Calculated properties

Within PET-OMAD-S (machine-learned potential), SeTe2Zn3 in I4/mmm is found to have a volume of the unit cell of 256.8 Å³ and a number of formula units Z of 2.
Ti3ZrO in Pm-3m was studied in MACE-MPA-0 (machine-learned potential), where its volume of the unit cell (5 atoms) equals 76.30 Å³.
LaN4Sc3 in P-43m was studied in PET-MAD-S 1.6+D3(BJ) (machine-learned potential), where its volume of the unit cell (Z = 1) equals 127.2 Å³.
Within PET-MAD-S 1.6 (machine-learned potential), C3NTi3V in R3m is found to have a volume of the unit cell (hexagonal axes) of 233.4 Å³, a number of formula units Z of 3 and a volume per atom of 9.723 Å³.
Within PET-OMat-S (machine-learned potential), Al2O6RuSc in R3 is found to have a volume of the unit cell (hexagonal axes, Z = 3) of 301.1 Å³ and a volume per atom of 10.04 Å³.
Within PBE, B7N9Si2 in R3m is found to have a volume of the unit cell (hexagonal axes) of 631.3 Å³ and a number of formula units Z of 3.
Within r2SCAN, F3Li2Rb in Pnma is found to have a volume of the unit cell (24 atoms) of 330.0 Å³ and a volume per atom of 13.75 Å³.
ThPt3B2 in P6/mmm was studied in r²SCAN+rVV10, where its volume of the unit cell (6 atoms) equals 87.42 Å³.
Within r2SCAN, Ag2GeSTe2 in Cmc21 is found to have a volume of the unit cell (24 atoms) of 671.8 Å³.
MgZn5S2Se4 in Cm was studied in r2SCAN, where its volume of the unit cell equals 532.5 Å³, its number of atoms in the cell equals 24 and its volume per atom equals 22.19 Å³.
Ti10Sn3Sb3 in P-62m was studied in r²SCAN+rVV10, where its volume of the unit cell equals 299.7 Å³ and its number of formula units Z equals 1.
Within OFR2, F6NbZn in P312 is found to have a volume of the unit cell (Z = 1) of 100.7 Å³.